Computed values

ScCo2CP (Cmcm) was studied in r²SCAN, where its reflectance (450 nm) equals 46 %, its reflectance (550 nm) equals 51 %, its reflectance (633 nm) equals 53 % and its reflectance (650 nm) equals 53 %. Within r2SCAN+rVV10, La2SnSe5 (Pbam) is found to have a reflectance (450 nm) of 34 %, a reflectance (550 nm) of 32 %, a reflectance (633 nm) of 33 % and a reflectance (650 nm) of 32 %. Zr2MnZn (P4/mmm) was studied in r²SCAN, where its reflectance (450 nm) equals 43 %, its reflectance (550 nm) equals 51 %, its reflectance (633 nm) equals 53 % and its reflectance (650 nm) equals 53 %. ZrPd7Ga2 (I4/mmm) was studied in r²SCAN, where its reflectance (450 nm) equals 58 %, its reflectance (550 nm) equals 61 %, its reflectance (633 nm) equals 60 % and its reflectance (650 nm) equals 59 %. LaAuSi3 (I4mm) was studied in r²SCAN, where its reflectance (450 nm) equals 59 %, its reflectance (550 nm) equals 61 %, its reflectance (633 nm) equals 60 % and its reflectance (650 nm) equals 60 %. Within r²SCAN, WPt2Cu (P4/mmm) is found to have a reflectance (450 nm) of 61 %, a reflectance (550 nm) of 56 %, a reflectance (633 nm) of 60 % and a reflectance (650 nm) of 61 %. Within r2SCAN+U, Cu2MnSbO4 (P-3m1) is found to have a reflectance (450 nm) of 22 %, a reflectance (550 nm) of 23 %, a reflectance (633 nm) of 21 % and a reflectance (650 nm) of 22 %. TiNiRhAu (Pmmm) was studied in r²SCAN, where its reflectance (450 nm) equals 67 %, its reflectance (550 nm) equals 67 %, its reflectance (633 nm) equals 65 % and its reflectance (650 nm) equals 65 %. Within r²SCAN, Ag5F2 (C2/m) is found to have a reflectance (450 nm) of 33 %, a reflectance (550 nm) of 39 %, a reflectance (633 nm) of 49 % and a reflectance (650 nm) of 51 %. Within r²SCAN, YIr3 (R-3m) is found to have a reflectance (450 nm) of 58 %, a reflectance (550 nm) of 62 %, a reflectance (633 nm) of 66 % and a reflectance (650 nm) of 66 %. BaPd4Sn2 (I4/mcm) was studied in r²SCAN, where its reflectance (450 nm) equals 36 %, its reflectance (550 nm) equals 46 %, its reflectance (633 nm) equals 56 % and its reflectance (650 nm) equals 57 %. Ni5Zn2GaB2 (P4/mbm) was studied in r²SCAN, where its reflectance (450 nm) equals 43 %, its reflectance (550 nm) equals 55 %, its reflectance (633 nm) equals 57 % and its reflectance (650 nm) equals 57 %. Sr2Au3Ga2 (Cmcm) was studied in r²SCAN, where its reflectance (450 nm) equals 51 %, its reflectance (550 nm) equals 52 %, its reflectance (633 nm) equals 56 % and its reflectance (650 nm) equals 57 %. LaY2Ge4 (Immm) was studied in r²SCAN, where its reflectance (450 nm) equals 48 %, its reflectance (550 nm) equals 40 %, its reflectance (633 nm) equals 46 % and its reflectance (650 nm) equals 47 %. FeAgZn4 (P4/mmm) was studied in r²SCAN, where its reflectance (450 nm) equals 64 %, its reflectance (550 nm) equals 60 %, its reflectance (633 nm) equals 64 % and its reflectance (650 nm) equals 65 %. Hf8Rh3Ag (P4/mmm) was studied in r²SCAN, where its reflectance (450 nm) equals 51 %, its reflectance (550 nm) equals 55 %, its reflectance (633 nm) equals 50 % and its reflectance (650 nm) equals 50 %. Within r²SCAN, UNTe (P4/nmm) is found to have a reflectance (450 nm) of 41 %, a reflectance (550 nm) of 44 %, a reflectance (633 nm) of 46 % and a reflectance (650 nm) of 46 %. Sr2AuGa4Al3 (P-4m2) was studied in r²SCAN, where its reflectance (450 nm) equals 59 %, its reflectance (550 nm) equals 57 %, its reflectance (633 nm) equals 52 % and its reflectance (650 nm) equals 53 %. SrPdP (P213) was studied in r²SCAN, where its reflectance (450 nm) equals 37 %, its reflectance (550 nm) equals 44 %, its reflectance (633 nm) equals 41 % and its reflectance (650 nm) equals 39 %. Ca2Pt5Au5 (Pmmm) was studied in r²SCAN, where its reflectance (450 nm) equals 54 %, its reflectance (550 nm) equals 59 %, its reflectance (633 nm) equals 60 % and its reflectance (650 nm) equals 60 %. Pd2HfGa (Pmmn) was studied in r²SCAN, where its reflectance (450 nm) equals 49 %, its reflectance (550 nm) equals 51 %, its reflectance (633 nm) equals 51 % and its reflectance (650 nm) equals 51 %. CaPtP (P213) was studied in r²SCAN, where its reflectance (450 nm) equals 44 %, its reflectance (550 nm) equals 41 %, its reflectance (633 nm) equals 43 % and its reflectance (650 nm) equals 42 %. TiV4Mo5 (P4/mmm) was studied in r²SCAN, where its reflectance (450 nm) equals 56 %, its reflectance (550 nm) equals 60 %, its reflectance (633 nm) equals 59 % and its reflectance (650 nm) equals 59 %. Pd8CuZn2 (C2/m) was studied in r²SCAN, where its reflectance (450 nm) equals 57 %, its reflectance (550 nm) equals 62 %, its reflectance (633 nm) equals 65 % and its reflectance (650 nm) equals 65 %. Within r²SCAN, PdAg5Au6 (C2/m) is found to have a reflectance (450 nm) of 47 %, a reflectance (550 nm) of 67 %, a reflectance (633 nm) of 77 % and a reflectance (650 nm) of 79 %. Within r²SCAN, LaAu2Sn3 (C2/m) is found to have a reflectance (450 nm) of 58 %, a reflectance (550 nm) of 60 %, a reflectance (633 nm) of 62 % and a reflectance (650 nm) of 63 %. ZnIn2Ga8 (P4/mmm) was studied in r²SCAN, where its reflectance (450 nm) equals 86 %, its reflectance (550 nm) equals 84 %, its reflectance (633 nm) equals 86 % and its reflectance (650 nm) equals 86 %. Within r²SCAN, Hf2Pd9Pt (P4/mmm) is found to have a reflectance (450 nm) of 57 %, a reflectance (550 nm) of 58 %, a reflectance (633 nm) of 56 % and a reflectance (650 nm) of 55 %. Within r²SCAN, Li2SrAg2Sb2 (R-3m) is found to have a reflectance (450 nm) of 45 %, a reflectance (550 nm) of 44 %, a reflectance (633 nm) of 45 % and a reflectance (650 nm) of 46 %. Within r²SCAN, Mo2Pd3Pt2 (C2/m) is found to have a reflectance (450 nm) of 65 %, a reflectance (550 nm) of 66 %, a reflectance (633 nm) of 66 % and a reflectance (650 nm) of 67 %. Within r²SCAN, Ba2PdPt2 (Immm) is found to have a reflectance (450 nm) of 42 %, a reflectance (550 nm) of 43 %, a reflectance (633 nm) of 42 % and a reflectance (650 nm) of 43 %. ZrPdAgZn (F-43m) was studied in r²SCAN, where its reflectance (450 nm) equals 38 %, its reflectance (550 nm) equals 46 %, its reflectance (633 nm) equals 39 % and its reflectance (650 nm) equals 39 %.